DFT results

At the r2SCAN level, the Zr₂N (221) surface (P4₂/mnm) shows a surface energy γ of 2.23 J/m2. According to r2SCAN, the Pb₂Er₃Dy₃B₂ (011̄2) surface (R3̄m) has a surface energy γ of 1.17 J/m2. According to r2SCAN, the (100) surface of Co2Ni3Al2 (C2/m) (3.7 Å film) (remark: doubtful: it includes the strain energy of another functional's geometry) has a surface energy γ of 2.34 J/m2. At the PBEsol level, the Ta₂Zr₃C₅ (100) surface (C2/m) (film 14.0 angstroms in thickness) shows a surface energy γ of 4.38 J/m2.